Computed values

| compound | symmetry | theory | result |
|---|---|---|---|
| ScAgTiSe4 | Imma | r²SCAN | cell volume V 667.2 Å³; number of atoms in the cell 28 |
| CaTi2N3 | Immm | revTPSS | cell volume V 142.1 Å³; number of formula units Z 2 |
| monoclinic BaBr2H4O2 | C2/c | r2SCAN+D3(BJ)-ATM | cell volume V 567.7 Å³; number of atoms in the cell 36; volume per atom 15.77 Å³ |
| trigonal HfSSe | P3m1 | rev-vdW-DF2 | cell volume V (3 atoms) 70.53 Å³ |